Within PBE+D3(BJ), antiperovskite Ca3PbO (Pm-3m) is found to have a unit cell volume (5 atoms) of 113.4 Å³.

Within r²SCAN+U, monoclinic Sr2CoB2O6 (C2/m, #12) is found to have a conventional cell volume (22 atoms) of 251.5 Å³.

orthorhombic Al2AsSb (Pmc21, #26) was studied in PET-MAD-S 1.6 (machine-learned potential), where its unit cell volume equals 209.0 Å³ and its number of formula units Z equals 2.

Within r2SCAN, rhombohedral SnGe3 (R3m, #160) is found to have a volume of the conventional unit cell (hexagonal axes) of 620.3 Å³ and a number of formula units Z of 6.

RbNiO6I (P312) was studied in PBEsol, where its volume of the conventional unit cell equals 137.1 Å³, its number of formula units Z equals 1 and its volume per atom equals 15.23 Å³.

Within PET-OMat-S (machine-learned potential), monoclinic PBiO5 (C2/c, #15) is found to have a volume of the conventional unit cell (28 atoms) of 406.2 Å³ and a volume per atom of 14.51 Å³.

Ni (Fm-3m) was studied in EAM (force field), where its cell volume V (4 atoms) equals 43.60 Å³.

Within LDA, monoclinic Ni2Ti2GeSi3 (Pm, #6) is found to have a unit cell volume (8 atoms) of 105.8 Å³ and a volume per atom of 13.23 Å³.